Calculated properties

compound  space group  theory  remark  result
Hf3ZrO8  Pmm2  MACE-MPA-0 (machine-learned potential)  -  volume of the unit cell 136.8 Å³; number of atoms in the cell 12; volume per atom 11.40 Å³
Ba3BiO3Br3  Pnma  r2SCAN+rVV10  -  conventional cell volume (Z = 4) 1086 Å³; volume per atom 27.14 Å³
Mg2NbPd9  P4/mmm  r²SCAN  -  unit-cell volume 182.8 Å³; number of formula units Z 1; volume per atom 15.23 Å³
Nb3VCN2  Immm  r²SCAN  -  unit cell volume (Z = 2) 161.6 Å³
hexagonal MoP  -  r²SCAN  -  volume of the unit cell 28.84 Å³; number of atoms in the cell 2
CoFe(AsO4)2  P-4  r2SCAN+U  -  cell volume V 205.9 Å³; number of formula units Z 1
MgZnTi2O6  R3  r2SCANh  -  cell volume V (hexagonal axes) 305.7 Å³; number of formula units Z 3; volume per atom 10.19 Å³
Ho2S3  R-3c  r²SCAN  -  unit cell volume (hexagonal axes) 745.5 Å³; number of atoms in the cell 30
Ti2CrCo  Fm-3m  r²SCAN  doubtful  cell volume 224.7 Å³; number of atoms in the cell 16
InSb2O4Br  P4/mmm  PBEsol  -  cell volume (Z = 1) 123.7 Å³; volume per atom 15.46 Å³
HfTiSi  P4/nmm  r²SCAN  -  unit cell volume (6 atoms) 106.3 Å³
Lu12Ni2Tl3  I4/mmm  r²SCAN  -  volume of the conventional unit cell 862.6 Å³; number of formula units Z 2
SrCd2Sb2  P-3m1  PET-OMat-S (machine-learned potential)  -  cell volume 157.6 Å³; number of formula units Z 1
scheelite-type HfSiO4  I41/a  PET-MAD-S 1.6 (machine-learned potential)  -  cell volume V (24 atoms) 232.9 Å³
spinel HgCr2Se4  -  r2SCAN+rVV10  -  unit cell volume (Z = 8) 1251 Å³
elpasolite Rb2NaFeF6  -  PBE  -  cell volume (Z = 4) 642.0 Å³